We ran r2SCAN+rVV10 on TiSe3 [P21/m, monoclinic] and found that its unit cell volume (8 atoms) is 174.0 Å³ and its volume per atom is 21.75 Å³.